First-principles data

Crystal, Symmetry, Functional, States at the Fermi level [per eV per atom]
La2IrAu3Ga4, P-4m2, r2SCAN, 0.48
SrSn3, P4mm, r2SCAN, 0.25
Sc8Hf2Zr, C2/m, r2SCAN, 1.13
PtAg2Au4, C2/m, r2SCAN, 0.30
PrRh2P2, P4/nmm, r2SCAN, 0.46
AcTl3, Pm-3m, r2SCAN, 0.58
Hf3PdAl3, Cmcm, r2SCAN, 0.49
Y6Ge2SbS3, C2/m, r2SCAN, 0.18
Tb2Au2Sn, P4/mbm, r2SCAN, 0.39
Ba3YbTa2O9, P-3m1, r2SCAN, 0.24
MnRh2Ga3, P4/mmm, r2SCAN, 0.28
HfCoIr, Imma, r2SCAN, 0.47
MgIn2Ga6, P6/mmm, r2SCAN, 0.46
YCuZnSi2, I-4m2, r2SCAN, 0.26
La2Co4Ge3Sb, P4mm, r2SCAN, 0.52
Mg4InGa, P4/mmm, r2SCAN, 0.42
Y6Cu2C, P2_1/c, r2SCAN, 1.05
Ca5Cu2In, I4/mcm, r2SCAN, 0.55
ScNi2Pd, P4/mmm, r2SCAN, 0.79
Sc6BiP2S3, C2/m, r2SCAN, 0.38
EuRhIn, Pnma, r2SCAN, 0.80
La2Pd3PtAl2, P3m1, r2SCAN, 0.49
Ti2GeN, R-3m, r2SCAN, 0.55
V3Mn2Al3, Immm, r2SCAN, 0.43